DFT results

Formula; Space group; Method; Result
Zn2SSe; No. 115; MACE-MPA-0 (machine-learned potential); "unit-cell volume 175.5 Å³; number of formula units Z 2"
Cs2LuAlO4; No. 29; DFT-r2SCAN; "unit-cell volume 1260 Å³; number of atoms in the cell 64"
ZrV2C2; No. 166; HSEsol; "unit-cell volume (hexagonal axes) 170.1 Å³; number of atoms in the cell 15"
ScMnAl2Si2; No. 194; DFT-r2SCAN; unit-cell volume (Z = 6) 526.0 Å³